{"formula": "Gd2CuO4", "sg": "Cmce", "xc": "r2SCAN", "average Gd Bader charge [e]": 2.13, "average Cu Bader charge [e]": 1.03, "average O Bader charge [e]": -1.32}